Calculated properties

r2SCAN run on Hf5Al2C3 in R-3m finished: volume of the unit cell (hexagonal axes, 30 atoms) = 473.1 Å³
r²SCAN+rVV10 run on trigonal SrPaUS6 in P-31c finished: volume of the unit cell (18 atoms) = 506.5 Å³
r2SCAN run on orthorhombic NaBaMn4As4 in Cmmm finished: volume of the unit cell = 446.4 Å³, number of formula units Z = 2
r2SCAN run on trigonal Zn8Se3Te5 in P3m1 finished: volume of the unit cell = 422.0 Å³, number of atoms in the cell = 16, volume per atom = 26.38 Å³
HSE06 run on FeO in C2/c finished: volume of the unit cell = 81.52 Å³, number of formula units Z = 4
r²SCAN+rVV10 run on InGaSe2 in R3m finished: volume of the unit cell (hexagonal axes) = 323.7 Å³, number of formula units Z = 3, volume per atom = 26.97 Å³
PBEsol run on tetragonal Pb2TiSnO6 in I4/m finished: volume of the unit cell (Z = 2) = 254.1 Å³, volume per atom = 12.70 Å³
HSE06 run on hexagonal CaCuSb in P6_3/mmc finished: volume of the unit cell = 141.8 Å³, number of atoms in the cell = 6
HSE06 run on In8As7Sb in P-4m2 finished: volume of the unit cell = 466.2 Å³, number of formula units Z = 1
HISS run on WCo5 in Cmmm (remark: doubtful: the cell isn't fully relaxed) finished: volume of the unit cell = 155.1 Å³, number of atoms in the cell = 12
PET-OMAD-S (machine-learned potential) run on monoclinic Al8P7As in Cm finished: volume of the unit cell = 682.2 Å³, number of atoms in the cell = 32
r2SCAN run on TaBi2 in Pnma finished: volume of the unit cell = 297.6 Å³, number of atoms in the cell = 12
SevenNet-0 (machine-learned potential) run on hexagonal InSbO2 in P6_3/mmc finished: volume of the unit cell (8 atoms) = 132.6 Å³, volume per atom = 16.57 Å³
PET-OMAD-S (machine-learned potential) run on Ti4C3N in R-3m finished: volume of the unit cell (hexagonal axes) = 233.6 Å³, number of formula units Z = 3
revPBE run on double perovskite Ba2GdNbO6 in I4/m finished: volume of the unit cell (20 atoms) = 318.6 Å³, volume per atom = 15.93 Å³
r²SCAN+SOC run on tetragonal Hf3Au2 in I4/mmm finished: volume of the unit cell = 199.3 Å³, number of atoms in the cell = 10
r²SCAN+D4 run on C2ONSF in Pca21 finished: volume of the unit cell = 768.5 Å³, number of atoms in the cell = 48, volume per atom = 16.01 Å³
r2SCAN run on BaCdAs2O7 in P-1 finished: volume of the unit cell (22 atoms) = 322.3 Å³
r²SCAN+rVV10 run on rhombohedral CaSnTe2 in R-3m finished: volume of the unit cell (hexagonal axes) = 388.4 Å³, number of formula units Z = 3
r²SCAN+D3(BJ) run on rhombohedral Te2Se in R3m finished: volume of the unit cell (hexagonal axes) = 277.4 Å³, number of atoms in the cell = 9
rev-vdW-DF2 run on trigonal SiP in P-3m1 finished: volume of the unit cell (4 atoms) = 82.31 Å³
r2SCAN run on tetragonal Nb5WMo4 in P4/mmm finished: volume of the unit cell (10 atoms) = 167.1 Å³
PBE+D3(BJ) run on trigonal VSnS2Se2 in P-3m1 finished: volume of the unit cell = 125.7 Å³, number of formula units Z = 1
PBEsol run on tetragonal SrNi2Ge2 in I4/mmm finished: volume of the unit cell (Z = 2) = 173.5 Å³
PET-MAD-S 1.6 (machine-learned potential) run on ZnAl2O4 spinel in Fd-3m finished: volume of the unit cell = 527.2 Å³, number of atoms in the cell = 56
r2SCAN run on hexagonal SrPt2In3 in P6/mmm finished: volume of the unit cell (Z = 3) = 406.1 Å³, volume per atom = 22.56 Å³
LDA run on monoclinic TiNb2Al9 in C2/m finished: volume of the unit cell = 367.7 Å³, number of formula units Z = 2
r2SCAN run on monoclinic KMgAl3TiSi2O12 in C2 finished: volume of the unit cell (Z = 2) = 483.6 Å³
r²SCAN+rVV10 run on monoclinic AlSiNSeF2 in Cc finished: volume of the unit cell = 716.6 Å³, number of atoms in the cell = 48, volume per atom = 14.93 Å³
PET-OMat-S (machine-learned potential) run on trigonal Cd2SeTe in P3m1 finished: volume of the unit cell = 132.3 Å³, number of atoms in the cell = 4
PBEsol run on orthorhombic Cu4GeSiSb4 in Amm2 finished: volume of the unit cell = 394.5 Å³, number of atoms in the cell = 20, volume per atom = 19.73 Å³
PET-OMat-S+D3(BJ) (machine-learned potential) run on In7GaN5As3 in P3m1 finished: volume of the unit cell (Z = 1) = 309.0 Å³